First-principles data

With PET-MAD-S 1.6 (machine-learned potential), we obtain for orthorhombic TiTaSiGe (Pmn2_1) a unit-cell volume (Z = 2) of 127.7 Å³ and a volume per atom of 15.97 Å³.
Calculations on ScPtAg (I4mm) with BEEF-vdW yield a unit-cell volume (Z = 2) of 111.0 Å³.
With PBE+U, we obtain for monoclinic NaCu2NiF7 (C2/c) a unit-cell volume (Z = 4) of 543.4 Å³ and a volume per atom of 12.35 Å³.
Calculations on orthorhombic Pb2LaTaO6 (Pmm2) with DFT-PBEsol yield a unit-cell volume (10 atoms) of 171.5 Å³.